At the r2SCAN meta-GGA level, Rb2MnSe2 (space group #72) shows a net magnetic moment of 0.00 μB per formula unit. At the DFT (PBE) level, Fe4Co3Pt (space group #123) (remark: another spin order may be lower) shows a net magnetic moment of 16.44 μB per formula unit. According to r²SCAN+rVV10, RbPd2AuS4 (space group #65) has a net magnetic moment of 0.00 μB per formula unit. According to r²SCAN+rVV10, Ta2Si2P5 (space group #160) has a net magnetic moment of 0.00 μB per formula unit. According to r2SCAN meta-GGA, YSc4O (space group #63) has a net magnetic moment of 0.00 μB per formula unit. At the DFT (PBEsol) level, Lu2Ru3Fe3Si4 (space group P2/m) (remark: another spin order may be lower) shows a net magnetic moment of 4.11 μB per formula unit. At the r2SCAN meta-GGA level, Li2Sr2Mg2SiTe3 (space group Pm) shows a net magnetic moment of 0.00 μB per formula unit. At the PBE+U level, GdYNi7 (space group R-3m) (remark: another spin order may be lower) shows a net magnetic moment of 5.77 μB per formula unit. At the r2SCAN meta-GGA level, Y5FeRu (space group #9) shows a net magnetic moment of 0.00 μB per formula unit. At the r2SCAN meta-GGA level, Ba2La2NbAs5 (space group #11) shows a net magnetic moment of 0.00 μB per formula unit. According to r2SCAN meta-GGA, CrRu4Ga2Al (space group #166) (remark: the magnetic order is undecided) has a net magnetic moment of 0.00 μB per formula unit. According to DFT (PBEsol), ScAlF6 (space group #148) has a net magnetic moment of 0.00 μB per formula unit. At the HSEsol level, VPtSi (space group #216) (remark: another spin order may be lower) shows a net magnetic moment of 1.00 μB per formula unit. According to r2SCAN meta-GGA, V2Fe2PtNi3 (space group #107) (remark: another spin order may be lower) has a net magnetic moment of 7.29 μB per formula unit. At the r2SCAN meta-GGA level, Co4Cr2O9 (space group #150) shows a net magnetic moment of 0.00 μB per formula unit. At the DFT (PBEsol) level, CoInRu4 (space group Pm) shows a net magnetic moment of 0.46 μB per formula unit. According to r²SCAN+U+rVV10, TlCu2MoCl8 (space group #2) has a net magnetic moment of 0.00 μB per formula unit. According to r²SCAN+U, MnFeNbO6 (space group Pna21) has a net magnetic moment of 2.00 μB per formula unit. At the HSE06 hybrid DFT level, AcWN3 (space group #38) shows a net magnetic moment of 0.00 μB per formula unit. At the r2SCAN meta-GGA level, KAgIn2O4 (space group P-3m1) shows a net magnetic moment of 0.00 μB per formula unit. At the DFT-LDA level, CaMgCo4 (space group #216) (remark: another spin order may be lower) shows a net magnetic moment of 4.69 μB per formula unit. According to r2SCAN meta-GGA, Cr2As (space group #129) has a net magnetic moment of 0.00 μB per formula unit. At the r²SCAN+rVV10 level, CaSnTe2 (space group #123) shows a net magnetic moment of 0.00 μB per formula unit. According to r²SCAN+rVV10, Cu4TiS4 (space group #121) has a net magnetic moment of 0.00 μB per formula unit. At the r2SCAN meta-GGA level, ScNi4Al (space group #65) shows a net magnetic moment of 0.00 μB per formula unit. According to HSE06 hybrid DFT, wurtz-stannite copper zinc silicon sulfide has a net magnetic moment of 0.00 μB per formula unit. According to r²SCAN+rVV10, metaboric acid (HBO2) (space group #4) has a net magnetic moment of 0.00 μB per formula unit. At the r²SCAN-L level, WMo2Cr (space group #216) (remark: doubtful) shows a net magnetic moment of 0.26 μB per formula unit. At the PBE+U level, BaYCr2O6 (space group #2) (remark: another spin order may be lower) shows a net magnetic moment of 5.0 μB per formula unit. According to r2SCAN meta-GGA, CrTi3V8O28 (space group R-3) has a net magnetic moment of 0.00 μB per formula unit. At the r2SCAN meta-GGA level, Ba4MnO6 (space group #139) shows a net magnetic moment of 0.00 μB per formula unit. According to r2SCAN meta-GGA, Ta2OsAl3 (space group #194) has a net magnetic moment of 0.00 μB per formula unit.